DFT results

formula  space group  functional  result
Zn2Sc3Si3  Cmcm, no. 63  r²SCAN  interband ε2 (0.5 eV) 63; interband ε2 (0.75 eV) 42; interband ε2 (1 eV) 33; interband ε2 (1.25 eV) 20; interband ε2 (1.5 eV) 17; interband ε2 (2 eV) 19
Ni4BaSi12  Im-3, no. 204  r²SCAN  interband ε2 (3 eV) 19; interband ε2 (5 eV) 9.1
Pd2Mg3  R-3, no. 148  r²SCAN  interband ε2 (0.5 eV) 96; interband ε2 (0.75 eV) 44; interband ε2 (1 eV) 25; interband ε2 (1.25 eV) 15; interband ε2 (1.5 eV) 13; interband ε2 (2 eV) 9.7
AgAu5Zn8  I-4  r²SCAN  interband ε2 (0.5 eV) 139; interband ε2 (0.75 eV) 96; interband ε2 (1 eV) 66; interband ε2 (1.25 eV) 44; interband ε2 (1.5 eV) 34; interband ε2 (2 eV) 22
Y6GeSe5  C2/m, no. 12  r²SCAN  interband ε2 (0.5 eV) 34; interband ε2 (0.75 eV) 8.3; interband ε2 (1 eV) 3.1; interband ε2 (1.25 eV) 1.7; interband ε2 (1.5 eV) 1.3; interband ε2 (2 eV) 1.7
Al7Ag2Y2Ca  R-3m, no. 166  r²SCAN  interband ε2 (3 eV) 16; interband ε2 (5 eV) 5.6
In2PdMg  Cmcm, no. 63  r²SCAN  interband ε2 (3 eV) 13; interband ε2 (5 eV) 4.4
Ta3Mo  P4/nmm  r²SCAN  interband ε2 (0.5 eV) 72; interband ε2 (0.75 eV) 32; interband ε2 (1 eV) 24; interband ε2 (1.25 eV) 13; interband ε2 (1.5 eV) 13; interband ε2 (2 eV) 18
Sr3Ni6Sb4As2  Immm  r²SCAN  interband ε2 (0.5 eV) 42; interband ε2 (0.75 eV) 24; interband ε2 (1 eV) 21; interband ε2 (1.25 eV) 22; interband ε2 (1.5 eV) 17; interband ε2 (2 eV) 11
GaPd3Y2Ge4  P-4m2, no. 115  r²SCAN  interband ε2 (3 eV) 15; interband ε2 (5 eV) 8.2
IrNiZr4  I422, no. 97  r²SCAN  interband ε2 (3 eV) 14; interband ε2 (5 eV) 9.8
Ti3SiN4  Pm-3m, no. 221  r²SCAN  interband ε2 (0.5 eV) 85; interband ε2 (0.75 eV) 23; interband ε2 (1 eV) 14; interband ε2 (1.25 eV) 10; interband ε2 (1.5 eV) 8.5; interband ε2 (2 eV) 6.4
HfZr3Bi2As2  P3m1  r²SCAN  interband ε2 (3 eV) 19; interband ε2 (5 eV) 9.0
CoFe3Hf2  R-3m, no. 166  r²SCAN  interband ε2 (0.5 eV) 47; interband ε2 (0.75 eV) 37; interband ε2 (1 eV) 27; interband ε2 (1.25 eV) 31; interband ε2 (1.5 eV) 35; interband ε2 (2 eV) 30
Cu2Y3Ge4  C2/m, no. 12  r²SCAN  interband ε2 (0.5 eV) 31; interband ε2 (0.75 eV) 21; interband ε2 (1 eV) 25; interband ε2 (1.25 eV) 23; interband ε2 (1.5 eV) 20; interband ε2 (2 eV) 19
GaPtPd2  P4/mmm, no. 123  r²SCAN  interband ε2 (0.5 eV) 24; interband ε2 (0.75 eV) 32; interband ε2 (1 eV) 29; interband ε2 (1.25 eV) 25; interband ε2 (1.5 eV) 29; interband ε2 (2 eV) 35
Rh4Cr  I4/mmm, no. 139  r²SCAN  interband ε2 (0.5 eV) 212; interband ε2 (0.75 eV) 124; interband ε2 (1 eV) 87; interband ε2 (1.25 eV) 69; interband ε2 (1.5 eV) 54; interband ε2 (2 eV) 32
LaIrCuGa5  Imm2  r²SCAN  interband ε2 (3 eV) 14; interband ε2 (5 eV) 8.6
AuPdSr2N  P4/mmm, no. 123  r²SCAN  interband ε2 (0.5 eV) 34; interband ε2 (0.75 eV) 13; interband ε2 (1 eV) 7.1; interband ε2 (1.25 eV) 6.0; interband ε2 (1.5 eV) 5.6; interband ε2 (2 eV) 6.1
Zn8Pd3Sr3  Immm, no. 71  r²SCAN  interband ε2 (3 eV) 8.2; interband ε2 (5 eV) 3.7
ScGeO  P4/nmm  r²SCAN  interband ε2 (3 eV) 5.1; interband ε2 (5 eV) 4.7
Mo2Zr2C3  C2/m, no. 12  r²SCAN  interband ε2 (3 eV) 15; interband ε2 (5 eV) 12
Cu2La2Sr  P4/mbm, no. 127  r²SCAN  interband ε2 (0.5 eV) 81; interband ε2 (0.75 eV) 42; interband ε2 (1 eV) 35; interband ε2 (1.25 eV) 28; interband ε2 (1.5 eV) 24; interband ε2 (2 eV) 13
Al2Nb2Hf  P4/mbm, no. 127  r²SCAN  interband ε2 (3 eV) 16; interband ε2 (5 eV) 10